DFT results

Within HSE, CuIn3As2S2 [P-4m2, No. 115] (at the lattice parameters of CuIn3P2S2) (remark: without LO-TO splitting) is found to have an ω_max(Γ) of 320 cm-1. Within r²SCAN, KNaAu2Te2 [Amm2, No. 38] (at the lattice parameters of KNaAu2Se2) (remark: without LO-TO splitting) is found to have an ω_max(Γ) of 202 cm-1.